DFT results

FeCoNi6 (space group P4/mmm) was studied in DFT (r2SCAN), where its density of states at the Fermi energy equals 0.91 per eV per atom. orthorhombic Sr2Mo2N5 (space group Pmm2) was studied in DFT (r2SCAN), where its ε2 at 3 eV excluding the intraband (Drude) term equals 5.8 and its ε2 at 5 eV excluding the intraband (Drude) term equals 5.1. Within hybrid DFT (HSE06), bromine at an interstitial site in melt-quenched amorphous SiN1.333 (mean value for the sites sampled) (remark: this method missed its lab check in oxides; a learned potential made the glass; only 2 of 6 sites gave a value) is found to have a vertical (Franck–Condon) -1 → 0 transition level above the VBM of 0.44 eV and a vertical CTL (-1 → 0) depth from the CBM of 3.74 eV. HfTiSi4 (space group C2/m) was studied in SG4, where its ΔEf equals -0.53 eV atom⁻¹. orthorhombic Zn2AlNS2 (space group Cmc21) was studied in DFT (r2SCAN), where its ΔEf equals -1.03 eV atom⁻¹. Within DFT (r2SCAN), tetragonal Mg4IrZn (space group I4/mcm) is found to have a 5d-projected local density of states at the Fermi level per eV per iridium atom of 0.53 and a 3d-projected local density of states at the Fermi level per eV per zinc atom of 0.010. LiBa3Ru2O9 (space group Cmcm) was studied in DFT (r2SCAN), where its c-axis hole mass mh,c equals 3.3 m_e, its hole effective mass along a equals 3.7 m_e and its b-axis hole effective mass equals 20 m_e. the orthorhombic SnP2N4(110) surface (space group Cmm2) (terminated by half a layer of Sn2N4 over 2 P, from the bulk band edges) was studied in hybrid DFT (HSE06), where its surface ionization energy equals 6.13 eV.